Calculated properties

| formula | symmetry | method | result |
|---|---|---|---|
| CoAg | R$\bar{3}$m | DFT-PBEsol | volume of the conventional unit cell (hexagonal axes, 6 atoms) 82.29 Å³ |
| Mo4GeC2P | P-6m2 | PET-OMat-S (machine-learned potential) | volume of the conventional unit cell (Z = 1) 104.2 Å³ |
| double perovskite EuBa$_{2}$SbO$_{6}$ | - | r2SCAN+rVV10 | volume of the conventional unit cell (40 atoms) 610.8 Å³; volume per atom 15.27 Å³ |
| YNiIn | P-62m | PET-MAD-S 1.6 (machine-learned potential) | volume of the conventional unit cell 180.2 Å³; number of formula units Z 3; volume per atom 20.02 Å³ |